Mg6ZnIn12 (R-3) by r2SCAN -> magnitude of the Zn quadrupole coupling constant 6.57 MHz, maximum zinc nuclear quadrupole resonance (NQR) frequency 1.97 MHz
AlMg30O32Ti (P4/mmm) by r²SCAN+U -> magnitude of the Ti quadrupole coupling constant 23.3 MHz, maximum titanium nuclear quadrupole resonance (NQR) frequency 5.00 MHz
Sc2ZrNi4Si4 (Immm) by r2SCAN -> magnitude of the Zr quadrupole coupling constant 5.52 MHz, maximum zirconium nuclear quadrupole resonance (NQR) frequency 1.63 MHz, main component Vzz of the EFG tensor at Ni -2.83 ×10²¹ V/m², EFG asymmetry parameter η at the Ni site 0.41, magnitude of the Ni quadrupole coupling constant 11.1 MHz, maximum nickel nuclear quadrupole resonance (NQR) frequency 5.70 MHz
AsBO3 (P21/c) by r²SCAN+rVV10 -> magnitude of the As quadrupole coupling constant 211 MHz, maximum arsenic nuclear quadrupole resonance (NQR) frequency 106 MHz
GaNbPtRu (I-4m2) by r2SCAN -> magnitude of the Ru quadrupole coupling constant 24.2 MHz, maximum ruthenium nuclear quadrupole resonance (NQR) frequency 7.25 MHz, main component Vzz of the EFG tensor at Ga 3.29 ×10²¹ V/m², EFG asymmetry parameter η at the Ga site 0.00, magnitude of the Ga quadrupole coupling constant 13.6 MHz, maximum gallium nuclear quadrupole resonance (NQR) frequency 6.81 MHz
O12Rb2W3Zr (R-3m) by r2SCAN -> magnitude of the Zr quadrupole coupling constant 6.08 MHz, maximum zirconium nuclear quadrupole resonance (NQR) frequency 1.82 MHz, main component Vzz of the EFG tensor at W -26.5 ×10²¹ V/m², EFG asymmetry parameter η at the W site 0.31
MnNbPd14 (P4/mmm) by r2SCAN -> magnitude of the Mn quadrupole coupling constant 1.25 MHz, maximum manganese nuclear quadrupole resonance (NQR) frequency 0.375 MHz
KMn(SO4)2 (C2/m) by r²SCAN+U -> magnitude of the Mn quadrupole coupling constant 47.7 MHz, maximum manganese nuclear quadrupole resonance (NQR) frequency 14.3 MHz, main component Vzz of the EFG tensor at S -3.43 ×10²¹ V/m², EFG asymmetry parameter η at the S site 0.50, magnitude of the S quadrupole coupling constant 5.76 MHz, maximum sulfur nuclear quadrupole resonance (NQR) frequency 3.00 MHz
Ca2Sr (Immm) by r2SCAN -> magnitude of the Ca quadrupole coupling constant 0.111 MHz, maximum calcium nuclear quadrupole resonance (NQR) frequency 0.023 MHz
BaLa2O5Zn (I4/mcm) by r2SCAN -> magnitude of the La quadrupole coupling constant 36.8 MHz, maximum lanthanum nuclear quadrupole resonance (NQR) frequency 7.84 MHz, main component Vzz of the EFG tensor at Zn -5.38 ×10²¹ V/m², EFG asymmetry parameter η at the Zn site 0.00, magnitude of the Zn quadrupole coupling constant 15.9 MHz, maximum zinc nuclear quadrupole resonance (NQR) frequency 4.76 MHz
La2MgZn3In4 (P-4m2) by r2SCAN -> magnitude of the Mg quadrupole coupling constant 4.92 MHz, maximum magnesium nuclear quadrupole resonance (NQR) frequency 1.48 MHz
AcBe2CsF8 (R-3) by r2SCAN -> magnitude of the Be quadrupole coupling constant 0.520 MHz, maximum beryllium nuclear quadrupole resonance (NQR) frequency 0.260 MHz, main component Vzz of the EFG tensor at Ac -1.18 ×10²¹ V/m², EFG asymmetry parameter η at the Ac site 0.00
Al3CrHf2 (R-3m) by r2SCAN -> magnitude of the Cr quadrupole coupling constant 10.2 MHz, maximum chromium nuclear quadrupole resonance (NQR) frequency 5.08 MHz, main component Vzz of the EFG tensor at Al -1.60 ×10²¹ V/m², EFG asymmetry parameter η at the Al site 0.09, magnitude of the Al quadrupole coupling constant 5.66 MHz, maximum aluminum nuclear quadrupole resonance (NQR) frequency 1.70 MHz
O5SiSrZr (C2/c) by r2SCAN -> magnitude of the Zr quadrupole coupling constant 77.8 MHz, maximum zirconium nuclear quadrupole resonance (NQR) frequency 22.9 MHz, main component Vzz of the EFG tensor at Si -0.72 ×10²¹ V/m², EFG asymmetry parameter η at the Si site 0.75
Al2Ti3Zn2 (Immm) by r2SCAN -> magnitude of the Al quadrupole coupling constant 8.39 MHz, maximum aluminum nuclear quadrupole resonance (NQR) frequency 2.50 MHz
MgNi2Si (P63/mmc) by r2SCAN -> magnitude of the Ni quadrupole coupling constant 5.40 MHz, maximum nickel nuclear quadrupole resonance (NQR) frequency 2.70 MHz, main component Vzz of the EFG tensor at Si 6.04 ×10²¹ V/m², EFG asymmetry parameter η at the Si site 0.00
Ga2IrPd (P4/mmm) by r2SCAN -> magnitude of the Ga quadrupole coupling constant 9.12 MHz, maximum gallium nuclear quadrupole resonance (NQR) frequency 4.56 MHz
Ag2Al7Ca2Sr (R-3m) by r2SCAN -> magnitude of the Ca quadrupole coupling constant 0.087 MHz, maximum calcium nuclear quadrupole resonance (NQR) frequency 0.019 MHz, main component Vzz of the EFG tensor at Ag -4.42 ×10²¹ V/m², EFG asymmetry parameter η at the Ag site 0.00
CaMgHgCl6 (P-31c) by r²SCAN+rVV10 -> magnitude of the Mg quadrupole coupling constant 0.174 MHz, maximum magnesium nuclear quadrupole resonance (NQR) frequency 0.052 MHz, main component Vzz of the EFG tensor at Cl -8.79 ×10²¹ V/m², EFG asymmetry parameter η at the Cl site 0.55, magnitude of the Cl quadrupole coupling constant 17.4 MHz, maximum chlorine nuclear quadrupole resonance (NQR) frequency 9.12 MHz
AlRu3Sc4 (P4/mmm) by r2SCAN -> magnitude of the Al quadrupole coupling constant 0.729 MHz, maximum aluminum nuclear quadrupole resonance (NQR) frequency 0.219 MHz
Rh3TiZn2 (P4/mmm) by r2SCAN -> magnitude of the Zn quadrupole coupling constant 0.687 MHz, maximum zinc nuclear quadrupole resonance (NQR) frequency 0.206 MHz
anti-ThCr2Si2-type BiEr2O2 by r2SCAN -> magnitude of the O quadrupole coupling constant 0.660 MHz, maximum oxygen nuclear quadrupole resonance (NQR) frequency 0.198 MHz
Br2Cl6Ga2Mg (P-3) by r²SCAN+rVV10 -> magnitude of the Ga quadrupole coupling constant 23.9 MHz, maximum gallium nuclear quadrupole resonance (NQR) frequency 11.9 MHz, main component Vzz of the EFG tensor at Br 49.0 ×10²¹ V/m², EFG asymmetry parameter η at the Br site 0.00, magnitude of the Br quadrupole coupling constant 366 MHz, maximum bromine nuclear quadrupole resonance (NQR) frequency 183 MHz
Ca4Pd (I41/amd) by r2SCAN -> magnitude of the Pd quadrupole coupling constant 116 MHz, maximum palladium nuclear quadrupole resonance (NQR) frequency 34.9 MHz